| Formula | Space group | Case | Functional | Energy of the pair relative to the two isolated defects [eV] |
|---|---|---|---|---|
| Mg3Pb12Te2S10Se3 | Cm | close pair | MACE-MPA-0 (machine-learned potential) | -0.173 |
| BeZn8Te9 (beryllium zinc telluride) | Cm, No. 8 | middle pair | PET-MAD-S 1.6+D3(BJ) (machine-learned potential) | -0.040 |
| Ti-V-Mo-Co compound Ti7VMo4Co4 | Amm2, No. 38 | middle pair | PET-OMAD-S (machine-learned potential) | 0.019 |
| Ta7Nb7V7C12P2 | P1 | middle pair | PET-OMat-S (machine-learned potential) | 0.068 |